Compound, Symmetry, Functional, Bulk modulus K [GPa]
TiCrSi4, P2, r2SCAN, 160
Ca3La3Pd4, Amm2, r2SCAN, 52
WTiSiC3, P3m1, r2SCAN, 211
SrAg4Al6, P-6m2, r2SCAN, 82
Ti3InSi2, P4/mmm, PET-OMAD-S (machine-learned potential), 127
In2Al5As4P3, R3m, PBEsol, 72
FeCo6Si3, P21/m, r2SCAN, 235
LuTe2, C2/m, r2SCAN, 32
Ca3Pd2Pt7, R-3m, r2SCAN, 156
Dy2FeSi2, C2/m, r2SCAN, 95
Ti2CoAl3, P63/mmc, r2SCAN, 135
Ti4Nb2In2C, I4/mmm, r2SCAN, 147
RuIr, Pmma, r2SCAN, 362
Ti2MnPt2CuIn2, P-4m2, PBEsol, 121
NiIrSn2, P-3m1, r2SCAN, 140
La6SnAs2Te3, C2/m, r2SCAN+rVV10, 61
Ca2Lu2TaN5, C2, r2SCAN, 145
Ag3GaAl4, R-3m, r2SCAN, 94
CoGe4, I4/mmm, r2SCAN, 101
La4Al2O9, P21/c, r2SCAN, 118
InAl2Sb3, Cc, r2SCAN+rVV10, 54
AgSe2, Pnnm, r2SCAN, 57
TiO, P63/mmc, r2SCAN+U, 160
CaLaIrGa, Amm2, r2SCAN, 61
Hf3ZrCN3, Pmmm, PBEsol, 272
CaMn(PO4)2, P-3, r2SCAN+U, 71
TiRhIrGa, I-4m2, r2SCAN, 235
Ag2AuIn, P4/mmm, PBEsol, 115
Y2Pd4AlSn, P-3m1, r2SCAN, 114
Cu2InAlSe2S2, P1, PET-MAD-S 1.6 (machine-learned potential), 67
Ba7AgGa5Se15, P31c, r2SCAN+rVV10, 34
Ti4IrN2, Cmcm, r2SCAN, 232